Calculated properties

Calculations on monoclinic ordered In0.2Ga0.8Sb (Cm) with DFT (PBEsol) yield a unit cell volume of 591.9 Å³ and a number of atoms in the cell of 20. Calculations on GeO (P213) with PET-OMat-S (machine-learned potential) yield a unit cell volume of 121.0 Å³, a number of atoms in the cell of 8 and a volume per atom of 15.13 Å³. With DFT (PBEsol), we obtain for monoclinic AgCuZnCl4 (Pc) a unit cell volume of 327.5 Å³, a number of formula units Z of 2 and a volume per atom of 23.39 Å³. Calculations on trigonal TiAs2O6Br2 (P-3) with SCAN+rVV10 yield a unit cell volume (Z = 1) of 182.3 Å³. With TPSSh, we obtain for tetragonal BeCd3Te4 (I-42m) a unit cell volume (16 atoms) of 509.0 Å³. With PET-MAD-S 1.6 (machine-learned potential), we obtain for Cd (R-3m) (remark: doubtful: it relaxed to a cell whose proportions differ from the given one's by over 8%) a unit cell volume (hexagonal axes) of 63.99 Å³, a number of atoms in the cell of 3 and a volume per atom of 21.33 Å³. Calculations on InS (I4/mcm) with r2SCAN meta-GGA yield a unit cell volume of 410.2 Å³, a number of atoms in the cell of 16 and a volume per atom of 25.64 Å³. With DFT (PBE), we obtain for tetragonal Ba3FeO5 (I4/mcm) a unit cell volume of 632.9 Å³ and a number of formula units Z of 4. Calculations on hexagonal ordered Zr0.5Ti0.5Cl2 (P-6m2) with r²SCAN+D4 yield a unit cell volume of 125.9 Å³ and a number of atoms in the cell of 6. Calculations on triclinic ReClF3 (P-1) with r²SCAN+rVV10 yield a unit cell volume (10 atoms) of 169.6 Å³. Calculations on trirutile Cr2WO6 with r2SCAN meta-GGA yield a unit cell volume of 186.1 Å³ and a number of formula units Z of 2. With r²SCAN+rVV10, we obtain for monoclinic LiHgSnI3 (P2_1/m) a unit cell volume of 451.0 Å³ and a number of atoms in the cell of 12. With DFT-LDA, we obtain for monoclinic Na2Al2S3Te (C2) a unit cell volume of 377.8 Å³, a number of formula units Z of 2 and a volume per atom of 23.61 Å³. With r²SCAN+D4, we obtain for trigonal CaMgCu2P2 (P-3m1) a unit cell volume of 98.85 Å³ and a number of atoms in the cell of 6. With r2SCAN meta-GGA, we obtain for rhombohedral Pt3Ag5 (R-3m) a unit cell volume (hexagonal axes) of 392.0 Å³ and a number of formula units Z of 3. With r2SCAN meta-GGA, we obtain for orthorhombic Cd3HgS4 (Pmm2) a unit cell volume of 205.1 Å³ and a number of formula units Z of 1. Calculations on MgTe (R-3m) with HSE06+D3 yield a unit cell volume (hexagonal axes, Z = 6) of 395.1 Å³ and a volume per atom of 32.93 Å³. With r2SCAN meta-GGA, we obtain for cubic Co2PtSe4 (Fd-3m) a unit cell volume (Z = 8) of 1011 Å³ and a volume per atom of 18.05 Å³. Calculations on tetragonal TaAl8 (I4/mmm) with MS2 yield a unit cell volume (18 atoms) of 291.6 Å³ and a volume per atom of 16.20 Å³. With r2SCAN meta-GGA, we obtain for orthorhombic Ni8InSn2 (Immm) a unit cell volume (Z = 2) of 295.0 Å³. With DFT (PBE), we obtain for chalcopyrite ZnGeAs2 (I-42d) a unit cell volume (Z = 4) of 376.5 Å³. With r2SCAN meta-GGA, we obtain for ZrPd2Pt (Cmcm) a unit cell volume (Z = 4) of 257.8 Å³. With r2SCAN meta-GGA, we obtain for monoclinic Cs2KAlO3 (C2/m) a unit cell volume (28 atoms) of 584.4 Å³. With DFT-LDA, we obtain for hexagonal Cr3Co3Ir2 (P-6m2) a unit cell volume of 89.53 Å³ and a number of atoms in the cell of 8. With DFT (PBEsol), we obtain for hexagonal Co3Ni (P6_3/mmc) a unit cell volume (Z = 2) of 82.65 Å³ and a volume per atom of 10.33 Å³. With DFT (PBEsol), we obtain for tetragonal Sr2TiSnO6 (I4/m) a unit cell volume (20 atoms) of 251.1 Å³. Calculations on Lu2OSeF2 (R-3m) with r2SCAN meta-GGA yield a unit cell volume (hexagonal axes, 36 atoms) of 530.9 Å³ and a volume per atom of 14.75 Å³. Calculations on Rb2ZrClI4Br (I4mm) with r2SCAN meta-GGA yield a unit cell volume of 729.4 Å³ and a number of atoms in the cell of 18. Calculations on hexagonal Na2Cd2GeSn (P-6m2) with PBEsol+SOC yield a unit cell volume of 137.6 Å³, a number of atoms in the cell of 6 and a volume per atom of 22.94 Å³. With PBEsol+D3, we obtain for zinc blende MgSe (F-43m) a unit cell volume (8 atoms) of 207.8 Å³. With r²SCAN+rVV10, we obtain for ZnIn2S4 (P63mc) a unit cell volume (Z = 2) of 318.1 Å³ and a volume per atom of 22.72 Å³. Calculations on Ca2Ni2Zn (Immm) with r²SCAN+rVV10 yield a unit cell volume of 186.5 Å³ and a number of atoms in the cell of 10.